First-principles data

We ran PBEsol on cubic ZnSc3O (space group No. 221) (partner: Mg(0001)) and found that its PBEsol-calculated adhesion work with the magnesium (0001) surface is 1.98 J m-2 and its wetting ratio W_ad/2γ with Mg(0001) (PBEsol) is 1.57.